ScAl16Sb15O48 in R3 | optB86b-vdW | unit cell volume (hexagonal axes): 3350 Å³ | number of atoms in the cell: 240 | volume per atom: 13.96 Å³
Ti2CSn MAX phase in P63/mmc, no. 194 | DFT-PBE | unit cell volume (Z = 2): 120.5 Å³